First-principles data

crystal  symmetry  theory  remark  result
AsSY₂ (101̄4)  #166  DFT (r2SCAN)  on (10−14), next to Y  barrier to splitting adsorbed H2 in r2SCAN 1.37 eV; barrier to splitting gaseous H2 in r2SCAN 1.197 eV; energy of H2's fragments side by side in r2SCAN 0.62 eV; transition-state energy for splitting H2 in r2SCAN 1.20 eV
As₂Ba₂O₇  #74  DFT (r2SCAN)  -  volume 13.1 Å³ per atom
ordered LaPtI₀.₅Br₀.₅  #12  r2SCAN+D3(BJ)-ATM  -  formation energy -1.68 eV per atom
IIrSe  #12  r2SCAN+rVV10  -  electron mass (at 5° from c) 0.26 m_e; electron mass (along b) 0.64 m_e; electron mass (at 5° from the normal to the bc plane) 1.0 m_e